Computed values

| formula | symmetry | system | experimental value | functional | remark | result |
|---|---|---|---|---|---|---|
| hexagonal LaBr3 | P63/m | - | formation enthalpy -218.7 kcal/mol | MACE-MPA-0 (a learned potential that was trained on PBE), at its own relaxed structure and not DFT's | - | formation energy -2.03 eV atom⁻¹ |
| ordered Rb$_{0.5}$K$_{0.5}$MgP | P4mm, No. 99 | - | - | r2SCAN+rVV10 | - | energy above hull (E$_{hull}$) 4 meV atom⁻¹; cohesive energy per atom 2.88 eV atom⁻¹; theoretical density 2.55 g/cm3 |
| RbKPuO4 | Cmcm | - | - | r2SCAN meta-GGA | - | energy above hull (E$_{hull}$) 0.0 meV atom⁻¹; cohesive energy per atom 4.78 eV atom⁻¹; theoretical density 5.68 g/cm3; E$_{form}$ (SOC) -2.539 eV atom⁻¹ |
| CsNO$_{3}$ | Pnma, No. 62 | - | CsNO3 (α): density 3.685 g/cm³ (293 K) | r2SCAN+rVV10 | - | theoretical density 3.82 g/cm3; cohesive energy per atom 3.96 eV atom⁻¹ |
| Sc$_{2}$Ti$_{2}$O$_{7}$ | Fd$\bar{3}$m, No. 227 | - | - | r2SCAN meta-GGA | - | theoretical density 4.20 g/cm3; cohesive energy per atom 6.88 eV atom⁻¹ |
| Cs2YbCl4 | I4/mmm | (110) surface, ending in half a plane of Cl over Cs2YbCl2, from the bulk band edges | - | HSE06 hybrid DFT | - | surface electron affinity (EA) 1.47 eV |
| SrN | C2/m | - | - | r2SCAN meta-GGA | - | F$_{vib}$(50 K) 48 meV atom⁻¹; F$_{vib}$(100 K) 45 meV atom⁻¹; F$_{vib}$(200 K) 29 meV atom⁻¹; F$_{vib}$(600 K) -112 meV atom⁻¹; F$_{vib}$(1000 K) -325 meV atom⁻¹ |
| P63/mmc Zr(0001) on P-3m1 La2O3(0001) | - | - | - | r2SCAN+rVV10 | this method failed a lab check: work of separation | work of separation per unit area 1.65 J/m² |
| Cd$_{x}$Zn$_{1-x}$S (x = 0.896) | P6$_{3}$mc, No. 186 | random alloy | - | HSE06 hybrid DFT | - | calculated E$_{g}$ (with SOC) 2.30 eV; calculated band-gap bowing 0.61 eV |
| Eu$_{2}$FeN$_{3}$ | P$\bar{1}$, No. 2 | - | - | r2SCAN meta-GGA | - | net spin moment 2.67 Bohr magnetons per atom |
| Sc6Cu5Zn | Cmmm | W substituting for Sc (next to 7 Cu, 6 Sc and 1 Zn), 1 in 18 | - | HISS | - | DOS within ~0.4 eV of E$_{F}$ 0.510 states/eV per atom |
| modified spinel Mg$_{2}$SiO$_{4}$ | - | - | refractive index 1.702 (β, polycrystal, at 589 nm, mean index, very fine-grained pseudo-isotropic sample) | r2SCAN shifted to the HSE06 gap | - | refractive index at 589 nm for light polarized along a 1.67; refractive index along the b axis at 589 nm 1.68; c-axis refractive index at 589 nm 1.67 |
| La$_{3}$Cu$_{3}$Ga$_{2}$ | Cmcm, No. 63 | - | - | r2SCAN meta-GGA | - | volume 22.4 Å^3/atom |
| Y$_{2}$Cu$_{3}$Al$_{5}$ | Ibam, No. 72 | - | - | r2SCAN meta-GGA | - | wavelength of the reflectance dip 630 nm; reflectance R(λ$_{dip}$) 46 % |
| Ba2SrTeO6 | R-3 | - | - | Boltzmann equation in r2SCAN | - | relative coherence contribution to the lattice thermal conductivity at 300 K (BTE, r2SCAN) 34.45 %; κ$_{L}$,max/κ$_{L}$,min at 300 K (r2SCAN, BTE) 1.04; κ$_{lat}$ along the lowest-conductivity axis (T = 300 K, BTE, r²SCAN) 0.86 W/(m K); ⟨Γ/ω⟩ (phonon BTE, r2SCAN, 300 K) 7.06 %; r²SCAN-calculated mean κ$_{ph}$ at 300 K 0.866 W/(m K) |
| Co$_{3}$P$_{4}$ | Immm, No. 71 | - | - | DFT (PBEsol) | - | DOS within ~0.2 eV of E$_{F}$ 0.688 states/eV per atom |